Simulation summary

orthorhombic Mg2NiIr2Si in #63; r2SCAN meta-GGA; magnetic moment: 0.00 μB per formula unit
orthorhombic KBO2 in #36; r2SCAN meta-GGA; magnetic moment per formula unit: 0.00 μB
Fe3Co2Ga in C2/m; r2SCAN meta-GGA (remark: another spin order may be lower); net moment per formula unit: 11.81 μB
TaWB in P4/mbm; r2SCAN meta-GGA; magnetic moment: 0.00 μB/formula unit
CaRhAs2 in Pnma; r2SCAN+rVV10; M_tot per f.u.: 0.00 μ_B
rhombohedral ScCr2AlO6 in #146; DFT (PBEsol); total magnetic moment per formula unit: 6.0 μB
monoclinic U3NpOs2 in #8; r2SCAN meta-GGA; net magnetic moment: 0.00 μB/formula unit
EuS in Fm-3m; HSE03; magnetic moment: 7.00 μB/formula unit
rhombohedral NaTlHg2F6 in #146; r2SCAN+rVV10; net magnetic moment: 0.00 μB/formula unit
Si41C39 in Cm; r2SCAN meta-GGA; magnetic moment: 0.00 μB/formula unit
monoclinic Mn8Sb15AsO33 in #6; r2SCAN+U; net moment per formula unit: 0.00 μB
trigonal Mn2CoO6 in #162; HSE03 (remark: doubtful); total magnetic moment per formula unit: 5.00 μB
Mn2OCl2 in Fddd; r2SCAN+U; total spin moment: 0.00 μB per formula unit
CaDyIr2Al in C2; DFT (PBEsol) (remark: another spin order may be lower); magnetic moment per formula unit: 4.83 μB
NaVO(PO4) in Cmme; r2SCAN meta-GGA; total magnetic moment: 0.00 μB per formula unit
NbFe2 in I4/mmm; DFT (PBEsol); magnetic moment: 3.53 μB/formula unit